Computed values

[DFT (PBEsol)] HfTiNiSi2(100) surface in I-4m2, 3.8 Å thick film: vacuum work function = 3.58 eV
[DFT (r2SCAN)] CaMgAu2 in R-3m: wavelength at the reflectance minimum = 620 nm, R_min at the reflectivity dip = 65 %
[DFT (r2SCAN)] hcp Sc in P63/mmc: net magnetization = 0.32 T, spin polarization of the density of states at the Fermi level = -16 %
[DFT (r2SCAN)] LiLu2OsO6 in P2_1/c: energy above the hull (EAH) = 0.0 meV/atom, cohesive energy = 6.23 eV/atom, D_calc = 9.68 g/cc, formation energy with SOC = -2.690 eV/atom
[DFT (r2SCAN)] MnCo3H4 in Pm-3m: EFG V_zz (Mn) = 0.00 ×10²¹ V/m², EFG V_zz (Co) = -2.05 ×10²¹ V/m², EFG asymmetry parameter η at the Co site = 0.00, magnitude of e²qQ/h at the Co site = 20.9 MHz, position of the highest-frequency peak in the cobalt NQR spectrum = 4.47 MHz
[DFT (r2SCAN)] ScAgSb2 in P4/nmm: mean interband ε″ (800–2500 nm) = 24
[r²SCAN+rVV10] NaAg2Br3 in I4/mmm: energy above the hull (EAH) = 7 meV/atom, cohesive energy = 2.87 eV/atom, D_calc = 5.49 g/cc
[DFT (PBEsol)] Tl2LiAlH6 in Fm-3m: refractive index n (λ = 193 nm) = 0.983, extinction coefficient k at 193 nm = 2.127, static refractive index n(0) averaged over directions = 2.814, refractive index difference n_e − n_o = 0.000
[hybrid DFT (HSE06)] Bi6WO12 in R-3, Pb_Bi center: ε(−1/+1) − E_v = 1.01 eV, E_c − ε(−1/+1) = 2.32 eV
[DFT (r2SCAN)] Ta4Mo3Fe in Pmmm: ρλ figure of merit along the worst transport axis = 23.7 ×10⁻¹⁶ Ω m²
[DFT (LDA)] K2NiF4-type Ca2SiO4 in I4/mmm, at 8 GPa: directionally averaged hole effective mass (harmonic mean) = 1.056 m0
[DFT (PBEsol)] RbLuTe2 in R-3m: lowest optical-branch frequency at the BZ center (negative for an imaginary mode) = 63.23 cm^-1, ε_∞ (isotropic average) = 6.922, static refractive index n(0) averaged over directions = 2.631, refractive index difference n_e − n_o = -0.447
[DFT (r2SCAN)] BaPd3Zn2 in P6/mmm: high-energy cut-off of the phonon spectrum = 31 meV
[DFT (r2SCAN)] CaNiIO6 in P312: 3d orbital population per Ni atom (occupied states) = 8.1, nickel 3d band centre (filled states only, valence band top at zero) = -2.67 eV, 5p orbital population per I atom (occupied states) = 1.4, iodine 5p band centre (filled states only, valence band top at zero) = -7.25 eV, 2p orbital population per O atom (occupied states) = 5.0, oxygen 2p band centre (filled states only, valence band top at zero) = -3.62 eV
[hybrid DFT (HSE06)] BaPtF6 in R-3m, (11-20) surface, ending in 2 F over BaPtF2, from the bulk band edges: conduction band minimum below the vacuum level = 4.49 eV
[vdW-DF2] Mg2Sc2MoWO8 in C2/m, +1.5% uniaxial strain along [010] (remark: not the ground state; doubtful: the run may have ended in a false, metastable or unconverged electronic or spin state): net spin moment = 0.00 μ_B/atom
[r²SCAN with spin–orbit coupling] Ag4CdGe2S7 in Cc (remark: The undoped crystal's own electrons and holes change the coefficient by 10 μV/K or more up to 10¹⁸ per cm³ at 900 K, and the second set's often at heavier doping and lower temperature too. Those values hang on the gap, and on giving electrons and holes the same relaxation time. r2SCAN usually makes a gap too narrow. HSE06 gives these bands a gap of 1.85 eV): intrinsic conductivity per unit relaxation time (σ/τ) at T = 900 K = 0.0084 ×10¹⁸ per Ω m s
[DFT (r2SCAN)] SrCaAg2 in P4/mmm: atomic volume = 27.3 Å³/atom
[DFT (r2SCAN)] Y2PdCu in P21/m: ρλ figure of merit along the worst transport axis = 27.6 ×10⁻¹⁶ Ω m²
[hybrid DFT (HSE06)] Mg5CdS6 in C2/m, Mg_i center (remark: further charges may be stable): ε(+1/+2) − E_v = 2.34 eV, E_c − ε(+1/+2) = 0.73 eV
[BLYP] H4MnAs3NS6 in R3, (0001) biaxial strain, ε = +0.75%: maximum site-projected spin moment = 4.461 Bohr magnetons
[r²SCAN+rVV10 with HSE06 band edges] Ag3AsS4 (110) with a TaP (001) overlayer (remark: this method failed a lab check: a barrier's change between two metals on one substrate): Φ_Bn = 0.972 eV, Φ_Bp = 0.616 eV
[DFT (r2SCAN)] Ta2NbFe9 in R-3m: shear modulus = 81.1 GPa, Young's modulus (Y) = 212 GPa, Poisson ratio = 0.31, D_calc = 10.1 g/cc, bulk modulus (K) = 181 GPa, universal anisotropy index (5G_V/G_R + K_V/K_R − 6) = 0.22
[DFT (r2SCAN)] La31V in P4/mmm: shear modulus = 13 GPa, Young's modulus (Y) = 32 GPa
[DFT (r2SCAN)] Y3Pd7Si4 in C2/m: elastic modulus c11 = 205 GPa, elastic modulus c12 = 102 GPa, elastic modulus c13 = 96.0 GPa, elastic modulus c22 = 193 GPa, elastic modulus c23 = 110 GPa, elastic modulus c33 = 225 GPa
[DFT (LDA)] Zr6FeCd5 in Immm, at 4 GPa: density of electronic states g(E) within roughly 0.4 eV on either side of the Fermi level = 0.803 states/eV per atom
[DFT (r2SCAN)] fcc Pr: L* value = 83, CIELAB a* (+ red, − green) = 1, yellowness (b*) = 1, chroma (C*_ab) = 2
[DFT (r2SCAN)] Co2FeAl in Fm-3m, dilute Ru solute (remark: it replaces Co): solution enthalpy at the solid solubility limit = 0.45 eV, ΔV on adding the solute = 4.3 Å³ per solute atom, solute magnetic moment = 0.2 Bohr magnetons
[DFT (r2SCAN)] Ba2Ta2O7 in Imma: elastic modulus c11 = 303 GPa, elastic modulus c12 = 119 GPa, elastic modulus c13 = 75.7 GPa, elastic modulus c22 = 253 GPa, elastic modulus c23 = 108 GPa, elastic modulus c33 = 250 GPa
[DFT (r2SCAN)] U3Si2C2(001) surface in I4/mmm, terminated by half a layer of U over Si, U and C: local magnetic moment of the topmost U atoms = 2.22 Bohr magnetons
[vdW-DF3-opt1] Zr2In(10-10) surface in P6_3/mmc, 8.7 Å thick film: vacuum work function = 4.05 eV
[hybrid DFT (HSE06)] monoclinic ZrO2, Nb_Zr center: emission linewidth at room temperature for hole capture by the 0 charge state = 0.67 eV